Simulation summary

r²SCAN+rVV10 run on ordered Cs0.5Li0.5MnAs [No. 99] finished: unit-cell volume = 149.9 Å³, number of atoms in the cell = 6, volume per atom = 24.98 Å³
PBE run on MgSiP2 [No. 33] finished: unit-cell volume = 344.4 Å³, number of atoms in the cell = 16
PBEsol run on Ga2TeS [R-3m] finished: unit-cell volume (hexagonal axes) = 249.8 Å³, number of atoms in the cell = 12, volume per atom = 20.82 Å³
PBEsol run on NbRuSi [P4/nmm] finished: unit-cell volume (Z = 2) = 89.74 Å³
r²SCAN run on RhBeAl [P4/nmm] finished: unit-cell volume = 71.94 Å³, number of formula units Z = 2, volume per atom = 11.99 Å³
r²SCAN run on Fr4Sn2S5 [No. 36] finished: unit-cell volume (44 atoms) = 1809 Å³, volume per atom = 41.11 Å³
r²SCAN+rVV10 run on Tl2Au2ThTe4 [No. 12] finished: unit-cell volume (18 atoms) = 546.1 Å³
OFR2 run on SrC2-I finished: unit-cell volume = 111.2 Å³, number of formula units Z = 2, volume per atom = 18.54 Å³
r²SCAN run on Nb2VB4 [Immm] finished: unit-cell volume (Z = 2) = 138.6 Å³
HSEsol run on Mg3CdS4 [No. 121] finished: unit-cell volume = 366.2 Å³, number of formula units Z = 2
r²SCAN run on AgAlGe2O6 [No. 15] finished: unit-cell volume = 550.4 Å³, number of formula units Z = 4
r²SCAN run on Pd5AlGe [No. 123] finished: unit-cell volume = 106.9 Å³, number of atoms in the cell = 7
PBEsol run on Cu2CdSnSe2Te2 [Fmm2] finished: unit-cell volume = 855.1 Å³, number of formula units Z = 4
r²SCAN run on Mn3Co20B6 [No. 225] finished: unit-cell volume = 1136 Å³, number of atoms in the cell = 116
LDA run on RuSe2 [No. 205] finished: unit-cell volume (Z = 4) = 209.1 Å³, volume per atom = 17.42 Å³
PET-OMat-S (machine-learned potential) run on Ni3N [No. 182] finished: unit-cell volume (8 atoms) = 78.73 Å³